First-principles data

Compound  Symmetry  Functional  Remark  Bulk modulus B<sub>0</sub> [GPa]
ZnFe<sub>2</sub>CrN  P4/mmm, No. 123  PBEsol  doubtful  206